Calculated properties

* Ca$_{2}$CN$_{2}$Cl$_{2}$ (C2/m, #12): r²SCAN unit cell volume 256.7 Å³, number of atoms in the cell 14
* NbO2 (I41/a): r²SCAN unit cell volume (48 atoms) 562.6 Å³, volume per atom 11.72 Å³
* Ge3SnSe2Te2 (Pmmm): PET-MAD-S 1.6 (machine-learned potential) unit cell volume 207.5 Å³, number of formula units Z 1
* K$_{3}$NaSe$_{2}$O$_{6}$ (P$\bar{3}$, #147): GGA-PBEsol volume of the unit cell 204.9 Å³, number of atoms in the cell 12, volume per atom 17.07 Å³
* Y$_{2}$Pt$_{3}$Al$_{9}$ (C2/c, #15): r²SCAN conventional cell volume (Z = 4) 942.5 Å³
* CdTe (cadmium(II) telluride) (P6$_{2}$22, #180): PBE+D3 unit-cell volume (Z = 3) 187.3 Å³
* Ta$_{3}$Cr$_{2}$ (R$\bar{3}$m, #166): PET-OMat-S (machine-learned potential) cell volume (hexagonal axes) 234.1 Å³, number of atoms in the cell 15, volume per atom 15.61 Å³
* Sc$_{5}$SeS$_{4}$ (R$\bar{3}$m, #166): r²SCAN+D3(BJ)-ATM volume of the unit cell (hexagonal axes, 30 atoms) 538.4 Å³, volume per atom 17.95 Å³
* NaBaAgSnTe3S (P1): r²SCAN unit cell volume (Z = 1) 264.3 Å³
* HgCd3S2Se2 (R3m): r²SCAN cell volume V (hexagonal axes, 24 atoms) 655.8 Å³
* PdAg$_{3}$Zn$_{4}$ (P4/mmm, #123): r²SCAN+D3(BJ)-ATM+SOC unit-cell volume (8 atoms) 119.5 Å³, volume per atom 14.93 Å³
* UNiC$_{2}$ (P4/nmm, #129): r²SCAN unit cell volume (8 atoms) 89.92 Å³
* gray elemental selenium: LDA (remark: doubtful: it relaxed to a cell whose proportions differ from the given one's by over 8%) cell volume V 68.79 Å³, number of atoms in the cell 3
* LiAcSe2 (P3m1): r²SCAN+rVV10 unit cell volume (Z = 1) 122.0 Å³
* InTa$_{2}$F$_{11}$ (Ibam, #72): r²SCAN unit cell volume 1020 Å³, number of formula units Z 4, volume per atom 18.21 Å³
* ZnWMoO$_{7}$ (P2$_{1}$, #4): r²SCAN unit-cell volume 245.8 Å³, number of atoms in the cell 20
* 3C-elemental silver: CHGNet 0.3.0 (machine-learned potential) cell volume 71.94 Å³, number of atoms in the cell 4
* Si2GeSn (P-4m2): GGA-PBEsol cell volume (4 atoms) 96.03 Å³
* alpha-tungsten(VI) chloride: LDA volume of the unit cell (hexagonal axes, 21 atoms) 468.0 Å³, volume per atom 22.28 Å³
* Li$_{2}$Ni$_{3}$TeO$_{8}$ (C2/m, #12): r²SCAN+U cell volume V 289.0 Å³, number of formula units Z 2
* Ca$_{2}$SnS$_{4}$ (Pbam, #55): r²SCAN conventional cell volume (14 atoms) 320.1 Å³
* HfZr2Ag (Cmmm): r²SCAN cell volume (Z = 2) 171.2 Å³, volume per atom 21.40 Å³
* RuPdTiSi$_{6}$ (P3m1, #156): RPBE unit cell volume (Z = 1) 145.5 Å³
* Sr$_{2}$TiSnO$_{6}$ (P4/mmm, #123): GGA-PBEsol unit cell volume (10 atoms) 126.0 Å³, volume per atom 12.60 Å³
* SrCo$_{2}$Sn$_{2}$ (I4/mmm, #139): BEEF-vdW unit cell volume 217.9 Å³, number of formula units Z 2
* CuNbO$_{3}$ (C2/m, #12): r²SCAN cell volume V (Z = 4) 279.6 Å³
* InGaAlP3 (P3m1): GFN1-xTB (tight binding) unit cell volume 138.6 Å³, number of atoms in the cell 6, volume per atom 23.10 Å³
* Cs$_{3}$LiSi$_{4}$ (P6$_{3}$mc, #186): r²SCAN unit cell volume (16 atoms) 628.0 Å³
* Sn$_{2}$BiNbO$_{6}$ (R3, #146): rVV10 unit cell volume (hexagonal axes, 30 atoms) 534.3 Å³, volume per atom 17.81 Å³
* CeHBrCl (P6$_{3}$mc, #186): r²SCAN+rVV10 unit-cell volume (8 atoms) 185.9 Å³
* In2Te5 (I4/m): GGA-PBEsol unit cell volume (14 atoms) 464.8 Å³, volume per atom 33.20 Å³
* Sc$_{5}$PS$_{4}$ (Immm, #71): r²SCAN volume of the conventional unit cell 358.2 Å³, number of formula units Z 2, volume per atom 17.91 Å³